DFT results

At the r2SCAN+SOC level, n-type carriers in Ga₂TiO₅ (C2/c) shows a Seebeck coefficient at 300 K (doping 1e+18 per cm³) of -634 μV/K, a Seebeck coefficient at 300 K (doping 1e+19 per cm³) of -436 μV/K, a Seebeck coefficient at 300 K (doping 1e+20 per cm³) of -239 μV/K and a Seebeck coefficient at 300 K (doping 1e+21 per cm³) of -61 μV/K.
At the HSE06+SOC level, n-type carriers in ordered Mg₀.₂₅Cd₀.₂₅Zn₀.₅Se (I-42m) shows a Seebeck coefficient at 300 K (doping 1e+18 per cm³) of -256 μV/K, a Seebeck coefficient at 300 K (doping 1e+19 per cm³) of -95 μV/K and a Seebeck coefficient at 300 K (doping 1e+20 per cm³) of -25 μV/K.
According to HSE06+SOC, holes in 3R-MoS2 (R3m) has a Seebeck coefficient at 300 K (doping 1e+18 per cm³) of 446 μV/K, a Seebeck coefficient at 300 K (doping 1e+19 per cm³) of 253 μV/K, a Seebeck coefficient at 300 K (doping 1e+20 per cm³) of 92 μV/K and a Seebeck coefficient at 300 K (doping 1e+21 per cm³) of 24 μV/K.
At the HSE06+SOC level, hole transport in ordered InSe₀.₅S₀.₅ (P3m1) shows a Seebeck coefficient at 300 K (doping 1e+18 per cm³) of 483 μV/K, a Seebeck coefficient at 300 K (doping 1e+19 per cm³) of 289 μV/K, a Seebeck coefficient at 300 K (doping 1e+20 per cm³) of 122 μV/K and a Seebeck coefficient at 300 K (doping 1e+21 per cm³) of 32 μV/K.
At the HSE06+SOC level, electrons in Ag2CuPSe4 (I-4) shows a Seebeck coefficient at 300 K (doping 1e+18 per cm³) of -243 μV/K, a Seebeck coefficient at 300 K (doping 1e+19 per cm³) of -89 μV/K and a Seebeck coefficient at 300 K (doping 1e+20 per cm³) of -33 μV/K.
At the r2SCAN+SOC level, n-type carriers in SrCu₂F₈ (I422) (remark: The electrons are so heavy that they may hop rather than move in bands, which the calculation assumes) shows a Seebeck coefficient at 300 K (doping 1e+18 per cm³) of -751 μV/K, a Seebeck coefficient at 300 K (doping 1e+19 per cm³) of -553 μV/K, a Seebeck coefficient at 300 K (doping 1e+20 per cm³) of -355 μV/K and a Seebeck coefficient at 300 K (doping 1e+21 per cm³) of -160 μV/K.
At the HSE06+SOC level, hole transport in alpha-Zn₃(BO₃)(PO₄) shows a Seebeck coefficient at 300 K (doping 1e+18 per cm³) of 676 μV/K, a Seebeck coefficient at 300 K (doping 1e+19 per cm³) of 478 μV/K, a Seebeck coefficient at 300 K (doping 1e+20 per cm³) of 284 μV/K and a Seebeck coefficient at 300 K (doping 1e+21 per cm³) of 108 μV/K.
At the HSE06+SOC level, hole transport in Al₁₇O₂₁N₃ (P1) (remark: The holes are so heavy that they may hop rather than move in bands, which the calculation assumes) shows a Seebeck coefficient at 300 K (doping 1e+18 per cm³) of 729 μV/K, a Seebeck coefficient at 300 K (doping 1e+19 per cm³) of 531 μV/K, a Seebeck coefficient at 300 K (doping 1e+20 per cm³) of 332 μV/K and a Seebeck coefficient at 300 K (doping 1e+21 per cm³) of 132 μV/K.
According to HSE06+SOC, hole transport in Ag₂GeTe₂Se (Cmc2₁) has a Seebeck coefficient at 300 K (doping 1e+18 per cm³) of 579 μV/K, a Seebeck coefficient at 300 K (doping 1e+19 per cm³) of 382 μV/K, a Seebeck coefficient at 300 K (doping 1e+20 per cm³) of 194 μV/K and a Seebeck coefficient at 300 K (doping 1e+21 per cm³) of 43 μV/K.
At the r2SCAN+SOC level, holes in LaSnSbO6 (P312) shows a Seebeck coefficient at 300 K (doping 1e+18 per cm³) of 794 μV/K, a Seebeck coefficient at 300 K (doping 1e+19 per cm³) of 595 μV/K, a Seebeck coefficient at 300 K (doping 1e+20 per cm³) of 397 μV/K and a Seebeck coefficient at 300 K (doping 1e+21 per cm³) of 198 μV/K.
At the HSE06+SOC level, n-type carriers in AuSeO₃ (P-1) shows a Seebeck coefficient at 300 K (doping 1e+18 per cm³) of -644 μV/K, a Seebeck coefficient at 300 K (doping 1e+19 per cm³) of -447 μV/K, a Seebeck coefficient at 300 K (doping 1e+20 per cm³) of -258 μV/K and a Seebeck coefficient at 300 K (doping 1e+21 per cm³) of -119 μV/K.
According to HSE06+SOC, hole transport in Al₂GeS (I-42d) has a Seebeck coefficient at 300 K (doping 1e+18 per cm³) of 598 μV/K, a Seebeck coefficient at 300 K (doping 1e+19 per cm³) of 402 μV/K, a Seebeck coefficient at 300 K (doping 1e+20 per cm³) of 224 μV/K and a Seebeck coefficient at 300 K (doping 1e+21 per cm³) of 114 μV/K.
At the r2SCAN+SOC level, n-type carriers in AgScP₂S₆ (P-31c) shows a Seebeck coefficient at 300 K (doping 1e+18 per cm³) of -739 μV/K, a Seebeck coefficient at 300 K (doping 1e+19 per cm³) of -541 μV/K, a Seebeck coefficient at 300 K (doping 1e+20 per cm³) of -342 μV/K and a Seebeck coefficient at 300 K (doping 1e+21 per cm³) of -141 μV/K.
At the HSE06+SOC level, n-type carriers in RbNaTiO₃ (C2/c) shows a Seebeck coefficient at 300 K (doping 1e+18 per cm³) of -590 μV/K, a Seebeck coefficient at 300 K (doping 1e+19 per cm³) of -393 μV/K, a Seebeck coefficient at 300 K (doping 1e+20 per cm³) of -207 μV/K and a Seebeck coefficient at 300 K (doping 1e+21 per cm³) of -76 μV/K.
At the r2SCAN+SOC level, hole transport in ordered HgTe₀.₂₅S₀.₇₅ (Pmn2₁) (remark: The undoped crystal's own electrons and holes change the coefficient by 10 μV/K or more up to 10¹⁹ per cm³ at 300 K, up to 10²⁰ at 600 K and up to 10²⁰ at 900 K, and the second set's often at heavier doping and lower temperature too. Those values, of which some even have their sign reversed, hang on the gap, and on giving electrons and holes the same relaxation time. r2SCAN usually makes a gap too narrow) shows a Seebeck coefficient at 300 K (doping 1e+18 per cm³) of -64 μV/K, a Seebeck coefficient at 300 K (doping 1e+19 per cm³) of 93 μV/K, a Seebeck coefficient at 300 K (doping 1e+20 per cm³) of 133 μV/K and a Seebeck coefficient at 300 K (doping 1e+21 per cm³) of 51 μV/K.
At the r2SCAN+SOC level, hole transport in Rb₆Si₂O₇ (P2₁/c) (remark: The holes are so heavy that they may hop rather than move in bands, which the calculation assumes) shows a Seebeck coefficient at 300 K (doping 1e+18 per cm³) of 674 μV/K, a Seebeck coefficient at 300 K (doping 1e+19 per cm³) of 476 μV/K, a Seebeck coefficient at 300 K (doping 1e+20 per cm³) of 280 μV/K and a Seebeck coefficient at 300 K (doping 1e+21 per cm³) of 96 μV/K.
According to r2SCAN+SOC, hole transport in LaAg₃S₃ (R-3) has a Seebeck coefficient at 300 K (doping 1e+18 per cm³) of 660 μV/K, a Seebeck coefficient at 300 K (doping 1e+19 per cm³) of 463 μV/K, a Seebeck coefficient at 300 K (doping 1e+20 per cm³) of 274 μV/K and a Seebeck coefficient at 300 K (doping 1e+21 per cm³) of 115 μV/K.
At the r2SCAN+SOC level, holes in ErSeI (Pmmn) shows a Seebeck coefficient at 300 K (doping 1e+18 per cm³) of 428 μV/K, a Seebeck coefficient at 300 K (doping 1e+19 per cm³) of 242 μV/K, a Seebeck coefficient at 300 K (doping 1e+20 per cm³) of 130 μV/K and a Seebeck coefficient at 300 K (doping 1e+21 per cm³) of 56 μV/K.
At the HSE06+SOC level, electrons in PbZr3O4F6 (Fm-3m) shows a Seebeck coefficient at 300 K (doping 1e+18 per cm³) of -647 μV/K, a Seebeck coefficient at 300 K (doping 1e+19 per cm³) of -449 μV/K, a Seebeck coefficient at 300 K (doping 1e+20 per cm³) of -256 μV/K and a Seebeck coefficient at 300 K (doping 1e+21 per cm³) of -81 μV/K.
According to HSE06+SOC, hole transport in TlI-type SnS has a Seebeck coefficient at 300 K (doping 1e+18 per cm³) of 331 μV/K, a Seebeck coefficient at 300 K (doping 1e+19 per cm³) of 155 μV/K and a Seebeck coefficient at 300 K (doping 1e+20 per cm³) of 66 μV/K.
At the r2SCAN+SOC level, hole transport in Sn₃Se₂S₂ (C2/m) (remark: The undoped crystal's own electrons and holes change the coefficient by 10 μV/K or more up to 10¹⁸ per cm³ at 600 K and up to 10¹⁹ at 900 K, and the second set's often at heavier doping and lower temperature too. Those values, of which some even have their sign reversed, hang on the gap, and on giving electrons and holes the same relaxation time. r2SCAN usually makes a gap too narrow. HSE06 gives these bands a gap of 0.94 eV) shows a Seebeck coefficient at 300 K (doping 1e+18 per cm³) of 540 μV/K, a Seebeck coefficient at 300 K (doping 1e+19 per cm³) of 342 μV/K, a Seebeck coefficient at 300 K (doping 1e+20 per cm³) of 153 μV/K and a Seebeck coefficient at 300 K (doping 1e+21 per cm³) of 34 μV/K.
According to HSE06+SOC, electrons in NaLuS2 (R-3m) has a Seebeck coefficient at 300 K (doping 1e+18 per cm³) of -528 μV/K, a Seebeck coefficient at 300 K (doping 1e+19 per cm³) of -332 μV/K, a Seebeck coefficient at 300 K (doping 1e+20 per cm³) of -150 μV/K and a Seebeck coefficient at 300 K (doping 1e+21 per cm³) of -41 μV/K.
At the HSE06+SOC level, electrons in Ba5SrO6 (C2/m) shows a Seebeck coefficient at 300 K (doping 1e+18 per cm³) of -514 μV/K, a Seebeck coefficient at 300 K (doping 1e+19 per cm³) of -318 μV/K, a Seebeck coefficient at 300 K (doping 1e+20 per cm³) of -139 μV/K and a Seebeck coefficient at 300 K (doping 1e+21 per cm³) of -33 μV/K.
According to r2SCAN+SOC, n-type carriers in Ba(BrO₃)₂ (C2/c) has a Seebeck coefficient at 300 K (doping 1e+18 per cm³) of -661 μV/K, a Seebeck coefficient at 300 K (doping 1e+19 per cm³) of -463 μV/K, a Seebeck coefficient at 300 K (doping 1e+20 per cm³) of -265 μV/K and a Seebeck coefficient at 300 K (doping 1e+21 per cm³) of -79 μV/K.